{"formula": "ordered SnS₀.₅Se₁.₅", "sg": "P3m1", "xc": "SevenNet-0+D3(BJ) (machine-learned potential)", "cell volume [Å³]": 144.1, "number of atoms in the cell": 6}
{"formula": "LiSiB", "sg": "F4̄3m", "xc": "r²SCAN", "unit-cell volume [Å³]": 133.6, "number of atoms in the cell": 12, "volume per atom [Å³]": 11.13}
{"formula": "dicesium trisulfide (Cs₂S₃)", "sg": "Cmc2₁", "xc": "DFT-LDA", "unit-cell volume (20 atoms) [Å³]": 609.0, "volume per atom [Å³]": 30.45}
{"formula": "molybdenum (Mo)", "sg": "I4/mmm", "xc": "PET-OMat-S (machine-learned potential)", "unit cell volume (2 atoms) [Å³]": 32.29}